Computed values

Task: estimate the r2SCAN+rVV10 result for CuTe [P4/nmm, #129].
Answer: interband ε2 (3 eV) 2.2 and interband ε2 (5 eV) 8.5

Task: estimate the r²SCAN result for FePd4ZnGa2 [P4/mmm, #123].
Answer: magnetic moment 0.00 μB/atom

Q: What does r²SCAN give for NbIr2Co [Cmcm, #63] (remark: doubtful: it includes the strain energy of another functional's geometry)?
A: The formation energy is -0.47 eV/atom.

Q: What does r²SCAN give for BaZnGa [P-6m2, #187]?
A: The volume is 28.6 Å³/atom.

Task: estimate the r²SCAN result for La4NiAg3 [P4/mmm, #123].
Answer: states at the Fermi level 0.92 per eV per atom

Q: What does r2SCAN+rVV10 give for Im-3m Cr(110) on F-43m BeS(110) (remark: this method failed a lab check: work of separation)?
A: The work of separation is 1.74 J/m².

Task: estimate the optPBE-vdW result for Co2Pd4Ni5 [C2/m, #12].
Answer: magnetic moment 0.74 μB/atom

Q: What does r²SCAN give for Pd2PtCu9 [P4/mmm, #123]?
A: The bulk modulus is 175 GPa.

Q: What does r2SCAN+rVV10 give for C12H16NiO2S8 [P-1, #2]?
A: The field gradient Vzz (Ni) is 8.41 ×10²¹ V/m², the field gradient's asymmetry (Ni) is 0.32, the quadrupole coupling size (Ni) is 32.9 MHz, the highest NQR line (Ni) is 16.7 MHz, the field gradient Vzz (O) is 18.6 ×10²¹ V/m² and the field gradient's asymmetry (O) is 0.95.

Task: estimate the HSE result for Rh7Ag [Fm-3m, #225] ((001) plane strained biaxially by +2.4%, remaining dimensions unchanged).
Answer: theoretical band gap 0.00 eV

Task: estimate the r²SCAN result for PdPtTeO6 [P-31c, #163].
Answer: mean Bader charge (Pd) 1.23 e, mean Bader charge (Pt) 1.66 e, mean Bader charge (Te) 3.31 e and mean Bader charge (O) -1.03 e

Task: estimate the r2SCAN+rVV10 result for C9H14N4O3 [Pc, #7].
Answer: electrons per atom (filled shells, C 2p) 2.7, band centre from the valence band top (filled shells, C 2p) -5.34 eV, electrons per atom (filled shells, H 1s) 0.7, band centre from the valence band top (filled shells, H 1s) -5.36 eV, electrons per atom (filled shells, O 2p) 4.5 and band centre from the valence band top (filled shells, O 2p) -3.38 eV

Task: estimate the r2SCAN+rVV10 result for Ba2CuAu3Bi4 [P-4m2, #115].
Answer: interband ε2 (3 eV) 12 and interband ε2 (5 eV) 6.9

Q: What does r2SCAN+rVV10 give for BaSrCdAs2 [Cmc2_1, #36]?
A: The electrons per atom (filled shells, Ba 5p) is 6.0, the band centre from the valence band top (filled shells, Ba 5p) is -13.33 eV, the electrons per atom (filled shells, Cd 4d) is 10, the band centre from the valence band top (filled shells, Cd 4d) is -8.58 eV, the electrons per atom (filled shells, As 4s) is 1.8 and the band centre from the valence band top (filled shells, As 4s) is -9.78 eV.

Task: estimate the PET-MAD-S 1.6 (machine-learned potential) result for scheelite-type ZrGeO4.
Answer: lowest optical phonon at the zone centre (negative if imaginary) 164.5 cm⁻¹

Q: What does r2SCAN+rVV10 shifted to the HSE06 gap give for Cs4CeAc3S8 [R-3m]?
A: The onset of direct absorption at 1 per μm is 5.18 eV, the theoretical onset above band gap is 2.00 eV, the onset of direct absorption at 10 per μm is 5.32 eV, the direct absorption at 589 nm is 0.00 per μm and the efficiency of an ideal solar cell 0.5 μm thick by direct absorption is 0.5 %.

Task: estimate the r2SCAN+U result for ScIn2VO6 [R3, #146].
Answer: rms displacement at 298 K (O, c) 0.082 Å and rms displacement at 298 K (O, perpendicular to c) 0.074 Å

Task: estimate the r2SCAN+rVV10 result for Ba6BiTe2At3 [C2/m, #12].
Answer: states at the Fermi level 0.43 per eV per atom

Q: What does r²SCAN give for K2NiF4-type Rb2ZnF4?
A: The shear modulus is 19.7 GPa, the Young's modulus is 51.7 GPa, the Poisson ratio is 0.31, the density is 4.44 g/cm³, the hydrostatic bulk modulus is 46.3 GPa and the universal anisotropy index is 0.83.

Q: What does r²SCAN give for GdMn4Al8 [I4/mmm, #139]?
A: The quadrupole coupling size (Mn) is 48.0 MHz and the highest NQR line (Mn) is 14.4 MHz.

Task: estimate the HSE result for CaMg2SbN [P4/mmm, #123].
Answer: theoretical band gap 0.68 eV

Q: What does r²SCAN give for Sr2CaTaO6 [C2/m]?
A: The Curie temperature is 102 K, the mean field temperature is 159 K, the Curie Weiss temperature is 156 K and the magnon bandwidth is 867 meV.

Q: What does HSE06+D3(BJ) give for HfPt2Se6 [C2/m, #12]?
A: The onset of strong absorption (10 per μm) is 1.862 eV, the reflectance at 589 nm is 42.43 %, the refractive index at 589 nm is 4.377, the refractive index at 193 nm is 2.118 and the extinction coefficient at 193 nm is 1.492.

Q: What does r2SCAN+rVV10 with HSE06 band edges give for lithium at an interstitial site (Li_i) in alpha-V2O5 (remark: further charges may be stable)?
A: The zero phonon line (hole capture at charge 0) is 2.83 eV, the relaxation energy (hole capture at charge 0) is 0.39 eV, the mean phonon energy (hole capture at charge 0) is 80 meV, the lower bound on the Huang Rhys factor (hole capture at charge 0) is 4.8, the classical barrier to nonradiative capture (hole capture at charge 0) is 3.87 eV and the emission peak if radiative (hole capture at charge 0) is 2.45 eV.

Task: estimate the HSE result for Al2CS [P-4m2].
Answer: theoretical smallest direct gap 2.305 eV

Q: What does r²SCAN give for Sr2YAu4Ga3 [P-4m2, #115]?
A: The volume is 23.1 Å³/atom.

Q: What does r²SCAN give for SrCaSn4 [F-43m]?
A: The absorption of a small sphere in water (400 to 700 nm) is 24 μm²/μm³ and the absorption of a small sphere in water (700 to 1350 nm) is 1.7 μm²/μm³.

Q: What does r²SCAN give for TiNb2Te4 [C2/m, #12] (remark: metallic, and in good metals electrons carry most of the heat)?
A: The bulk over shear modulus is 1.62, the longitudinal sound speed is 4.16 km/s, the transverse sound speed is 2.42 km/s, the mean sound speed is 2.69 km/s, the Debye temperature is 275 K and the minimum lattice thermal conductivity is 0.59 W/(m K).

Q: What does r2SCAN+rVV10 give for Cs2NdTbTe4 [P-3m1]?
A: The volume is 39.9 Å³/atom.

Task: estimate the r2SCAN+U result for Li2Co3O6 [Cc, #9].
Answer: magnetic moment 0.00 μB/atom

Q: What does r2SCAN+rVV10 with HSE06 band edges give for Y2SiO5(11-1) (C2/c) with a Mg2Sn(111) (Fm-3m) overlayer?
A: The valence offset (film less substrate) is 5.21 eV and the conduction offset (film less substrate) is -1.30 eV.

Task: estimate the r2SCAN+rVV10 with HSE06 band edges result for F-43m NbFeSb(100) on Fm-3m NiO(100).
Answer: valence offset (film less substrate) 1.24 eV and conduction offset (film less substrate) -2.13 eV